Simulation summary

| Formula | Symmetry | Method | Result |
|---|---|---|---|
| Si$_2$CN$_4$ | No. 41 | r²SCAN | ρ$_{calc}$ 2.23 g cm⁻³; energy above the convex hull of competing phases 85 meV per atom; cohesive energy E$_c$ 5.93 eV atom⁻¹ |
| Li2TiF6 | P42/mnm | r2SCAN+rVV10 | ΔE$_f$ -3.54 eV atom⁻¹ |